Computed values

Compound; Symmetry; Functional; Remark; Result
Sn6SrBa2; P-31m, trigonal; DFT (r2SCAN); -; "modulus of elasticity in shear 22 GPa; tensile modulus 55 GPa"
Ti2InKO6; C2/c, monoclinic; DFT (r2SCAN); -; computed VBM–CBM gap 4.25 eV
AlGa3Ni9Mn3; Pm-3m, cubic; DFT (r2SCAN); -; "density 8.19 g/cm^3; decomposition energy (negative if stable) 30 meV atom⁻¹; cohesive energy of the solid 4.35 eV/atom; DOS at E_F 0.63 per eV per atom"
TaAu3Se2Te2; Cmm2, orthorhombic; DFT-PBEsol; doubtful; "mean high-frequency relative permittivity 9.649; mean phonon thermal conductivity κ_ph at a temperature of 300 K 1.594 W/m-K; average κ_L at 300 K (isotopically pure) 1.597 W/m-K; static refractive index n(0) averaged over directions 3.106"